Calculated properties

1. hcp yttrium: r2SCAN unit cell volume (2 atoms) 66.92 Å³
2. tetragonal CoMnY2C2 (P4_2/mnm): r2SCAN unit cell volume (Z = 2) 191.0 Å³
3. cubic Zn2NiMg (Fm-3m): r2SCAN unit cell volume 217.9 Å³, number of atoms in the cell 16
4. tetragonal SnCsClBr2 (P4/mmm): PBE unit cell volume 196.0 Å³, number of formula units Z 1
5. orthorhombic Cd3Ir4Si (Fmmm): PBEsol unit cell volume 490.6 Å³, number of formula units Z 4
6. triclinic TlDy15O25 (P1): r2SCAN unit cell volume 603.1 Å³, number of atoms in the cell 41
7. monoclinic ScMnLi2S4 (P2/m): r2SCAN unit cell volume (Z = 1) 136.7 Å³
8. tetragonal Ni2RuY3 (P4/mmm): SevenNet-0 (machine-learned potential) unit cell volume 118.0 Å³, number of formula units Z 1
9. tetragonal NiCo4RhIr2 (P4/mmm): MACE-MPA-0 (machine-learned potential) unit cell volume (8 atoms) 99.60 Å³
10. orthorhombic CoRb2O3 (Cmcm): r2SCAN+U unit cell volume 397.9 Å³, number of atoms in the cell 24
11. TiIr2In (P4/mmm): PBEsol unit cell volume 62.65 Å³, number of atoms in the cell 4
12. rhombohedral SbAs (antimony arsenide) (R3m): PBE+D3 unit cell volume (hexagonal axes, 6 atoms) 150.3 Å³
13. orthorhombic AgRb2BrF3 (Amm2): r2SCAN unit cell volume 325.2 Å³, number of formula units Z 2
14. CePtSi (I41md): r2SCAN unit cell volume (Z = 4) 249.0 Å³
15. stannite CdCu2SiTe4: PBEsol unit cell volume 437.7 Å³, number of formula units Z 2
16. AlCl3 (R-3): r2SCAN+D3(BJ) unit cell volume (hexagonal axes) 525.4 Å³, number of formula units Z 6
17. trigonal AlGa3As2N2 (P3m1): r2SCAN unit cell volume (8 atoms) 133.5 Å³
18. triclinic C6H17PN2O5 (P-1): r2SCAN+D3(BJ) unit cell volume 480.0 Å³, number of atoms in the cell 62
19. monoclinic Al3Ga2ScN6 (C2/m): LDA unit cell volume (Z = 2) 214.3 Å³, volume per atom 8.928 Å³
20. tetragonal NdTlTe4 (P4/nbm): HSE06+D3 unit cell volume 384.2 Å³, number of atoms in the cell 12
21. monoclinic Sn2PbMgTe4 (P2/m): LDA unit cell volume (Z = 1) 236.2 Å³
22. monoclinic V2Zr2C3 (C2/m): PET-OMAD-S (machine-learned potential) unit cell volume 169.9 Å³, number of atoms in the cell 14, volume per atom 12.14 Å³
23. orthorhombic SrBrCl (Pnma): r2SCAN unit cell volume 331.9 Å³, number of formula units Z 4
24. orthorhombic Al3Pt5 (Cmmm): vdW-DF-cx unit cell volume (16 atoms) 234.3 Å³